Calculated properties

crystal & symmetry & method & result \\
\hline
InAsO₄ & C2/m, #12 & r2SCAN+rVV10 & magnetic moment 0.00 μB per formula unit \\
TaRuO₄ & Cmmm, #65 & DFT (PBE) & magnetic moment per formula unit 0.95 μB \\